Simulation summary

aluminum oxybromide (AlOBr) (space group Pca2$_{1}$, No. 29) | HSE06+D3 | unit-cell volume (Z = 4): 235.3 Å³ | volume per atom: 19.61 Å³
YAg$_{2}$NaCl$_{6}$ (space group R3, No. 146) | PBEsol | unit-cell volume (hexagonal axes, 30 atoms): 731.7 Å³ | volume per atom: 24.39 Å³